DFT results

glassy Si₀.₅Zr₀.₅OxNy (N/(N+O) = 0.25) by r2SCAN with HSE06's shift (remark: a learned potential made the glass) → theoretical E_Tauc 3.97 eV, n(633 nm) 2.016
C7H8AgN3O4 (P-1) by r2SCAN+rVV10 shifted to the HSE06 gap → threshold energy for direct absorption of 1 per micrometer 4.10 eV, theoretical onset–gap separation (E_onset − E_gap) 0.08 eV, threshold energy for direct absorption of 10 per micrometer 4.12 eV, α_dir(589 nm) 0.00 per μm, ideal solar cell efficiency η (thickness L = 0.5 μm, direct absorption) 0.0 %
PHSF2 (P21/c) by r2SCAN+rVV10 → average Bader charge of P 3.18 e, average Bader charge of H -0.51 e, average Bader charge of S -1.02 e, average Bader charge of F -0.82 e
InPO₄(011) with a Si(100) overlayer by r2SCAN+rVV10 → separation work 1.98 J m⁻², shortest film–substrate distance 1.68 Å, interface dipole -1.16 eV
tetragonal La₂O₄Pd (P4/ncc, #130) by r²SCAN → maximum phonon wavenumber 566 cm-1, maximum ωLO(Γ) 562 cm-1, average phonon frequency ⟨ω⟩ 278 cm-1, Debye temperature from the first moment of the phonon density of states 533 K, maximum phonon gap 19 cm-1, zero-point energy (ZPE) 51.7 meV/atom
monoclinic ClNpS₂Tl (P2₁/m, #11) by r2SCAN+rVV10 → me* 8.30 m0
tetragonal MgPrSi₂ (I4₁/amd, #141) by r²SCAN → wavelength of the dip in reflectivity 440 nm, reflectance R(λ_dip) 50 %
NaAu3Hf2O6 (C2/m) by r²SCAN → enthalpy of formation -2.12 eV/atom
rhombohedral Pd₃S₈ (R-3, #148), P-on-S substitution (4-fold site), 1 of 24 replaced by SevenNet-l3i5 (machine-learned potential) → energy of substitution -0.51 eV
LuTeBr (Pmmn) by r2SCAN+rVV10 → density of states effective mass of holes 0.96 m0, effective density of states in the valence band at room temperature 2.4e+19 cm^-3, VB1–VB2 splitting 0.63 eV
orthorhombic Br₄Li₂Mg (Cmmm, #65), (201) surface, Br4Li2Mg-terminated, with Br4Li2Mg beneath by r²SCAN → surface energy 0.17 J m⁻²
Ti2ZnGa (P4/mmm) by LDA → theoretical energy gap 0.00 eV
monoclinic AgO₈RbRe₂ (C2/m, #12) by r²SCAN → minimum Re–O interatomic distance 1.73 Å, minimum Ag–O interatomic distance 2.42 Å, minimum Rb–O interatomic distance 2.83 Å
CH2N6O2 (P-1) by r2SCAN+rVV10 → C24 1.5 GPa, C25 0.0 GPa, C26 4.0 GPa, C34 -1.3 GPa, C35 1.3 GPa, C36 -3.5 GPa
HfZrO4 (I41md) by r2SCAN with spin–orbit coupling → spin splitting ΔEVB 2 meV, spin-splitting energy ΔE (CB) 0.00 meV
Te2Se (R3m) by r2SCAN+rVV10 → root-mean-square displacement of Te along one axis at 298 K 0.128 Å, root-mean-square displacement of Se along one axis at 298 K 0.131 Å
orthorhombic InTi₂ (Cmcm, #63) by GGA-PBEsol → lowest ω_opt(Γ) (< 0 if imaginary) 29.01 cm-1
2H-MoTe2 (P63/mmc) by r2SCAN+rVV10 → lattice parameter a 3.546 Å, cell parameter along the c axis 14.20 Å, ρ_calc 7.538 g/cm3, average nearest-neighbour interatomic distance 2.724 Å, minimum first-shell coordination distance d_min of Mo 2.724 Å, first-shell Mo bond distance (max.) 2.724 Å [observed: a = 3.519, c = 13.964 Å (2H, slightly Te-deficient, MoTe2-x with x 0.01-0.1), density 7.7 g/cm³ (hexagonal, 298 K)]
Pbcn W2C(010) on Fd-3m LaRu2(111) by r2SCAN+rVV10 → separation work 4.30 J m⁻², shortest film–substrate distance 2.02 Å, ΔΦ (W₂C relative to LaRu₂) 1.59 eV
Sr3YCr2O8 (P1) by r2SCAN+U → average second-order on-site IFC of Sr atoms 136 N/m, average second-order on-site IFC of Y atoms 178 N/m, average second-order on-site IFC of Cr atoms 387 N/m, average second-order on-site IFC of O atoms 172 N/m
Pd3Au2In2 (C2/m) by r²SCAN → n(In 5p) per atom summed over filled states 2.1, EF-referenced center of mass of the occupied In 5p partial DOS -3.93 eV
orthorhombic AgRb₂S₄Ta (Fddd, #70), hole transport by HSE06 with spin–orbit coupling → thermopower S with 1e+18 carriers/cm³ at 600 K 725 μV/K, thermopower S with 1e+19 carriers/cm³ at 600 K 526 μV/K, thermopower S with 1e+20 carriers/cm³ at 600 K 330 μV/K, thermopower S with 1e+21 carriers/cm³ at 600 K 150 μV/K
Li2TcGaH6 (Cm) by r²SCAN → theoretical lowest direct bandgap 2.97 eV
hexagonal Ru₇Ta (P-6m2, #187), (0001) surface, terminated by 4 Ru, with TaRu₃ beneath by r²SCAN → work function 4.71 eV
rhombohedral ordered Cd₀.₇₅Hg₀.₂₅SbAs₀.₇₅P₀.₂₅ (R3m, #160) by rSCAN → theoretical energy gap 0.00 eV
tetragonal Pd₄Si (P4/nbm, #125) by r²SCAN → modulus of rigidity 39.1 GPa, Young's modulus 109 GPa, Poisson ratio 0.39, ρ_calc 10 g/cm3, bulk modulus −V(∂P/∂V) 170 GPa, AU 0.83 [observed: Pd4Si (amorphous): shear modulus 35.5 GPa (293 K), Young's modulus 88 GPa, Poisson's ratio 0.4, density 10.25 g/cm³, bulk modulus 178.5 GPa]
monoclinic Ac₂BiK₃O₆ (C2/m, #12) by r²SCAN → electron effective mass me* at 15° to [101] 3.6 m0, effective electron mass in the b direction 7.2 m0, electron effective mass me* at 16° to [10−1] 10 m0
orthorhombic Bi₂CaO₄ (Pnma, #62) by r²SCAN → n(Bi 6s) per atom summed over filled states 1.7, centre of gravity of the occupied Bi 6s states with respect to the top of the valence band -8.69 eV, n(Bi 6p) per atom summed over filled states 1.5, centre of gravity of the occupied Bi 6p states with respect to the top of the valence band -3.76 eV, n(O 2p) per atom summed over filled states 5.1, centre of gravity of the occupied O 2p states with respect to the top of the valence band -2.48 eV
tetragonal As₂FeU (P4/nmm, #129), uniaxial strain ∥ [100]: +1% by PBEsol+SOC → net spin moment 0.03 μ_B/atom
hexagonal Co₃SiZr₂ (P6₃/mmc, #194) by r²SCAN → cell volume per atom 13.6 Å³/atom
high cristobalite (silicon(IV) oxide), (110) surface, terminated by a half-occupied layer of O, with SiO beneath, from the bulk band edges by r²SCAN → surface ionisation energy 10.36 eV [observed: SiO2 (amorphous): surface ionisation energy 9.4 eV]
orthorhombic CaGa₂MgPd (Imm2, #44) by r²SCAN → Ca 3d contribution to N(EF) in states per eV per Ca atom 0.54, Pd 4d contribution to N(EF) in states per eV per Pd atom 0.22, Ga 4s contribution to N(EF) in states per eV per Ga atom 0.057, Ga 4p contribution to N(EF) in states per eV per Ga atom 0.69